* Mo<sub>4</sub>GaSe<sub>8</sub> (F-43m): DFT (PBEsol) unit-cell volume (52 atoms) 1038 Å³
* Ru<sub>3</sub>Co<sub>5</sub> (Pmm2): MACE-MPA-0 (machine-learned potential) unit-cell volume (8 atoms) 95.52 Å³
* AlSn (P3m1): DFT-LDA unit-cell volume 85.84 Å³, number of atoms in the cell 4
* Ta<sub>2</sub>VSi<sub>6</sub> (C222): DFT (PBE) unit-cell volume (18 atoms) 255.0 Å³
* Cd<sub>8</sub>Zn<sub>3</sub>HgS<sub>2</sub>Se<sub>10</sub> (P1): DFT (r2SCAN) unit-cell volume 640.8 Å³, number of formula units Z 1
* Cu2In (Cmcm): hybrid DFT (HSE06) unit-cell volume 184.9 Å³, number of formula units Z 4, volume per atom 15.41 Å³
* Zr4Rh2N (Fd-3m): DFT (PBEsol) unit-cell volume (Z = 16) 1852 Å³
* PbCdTe<sub>2</sub> (R-3m): DFT-LDA unit-cell volume (hexagonal axes, 12 atoms) 350.6 Å³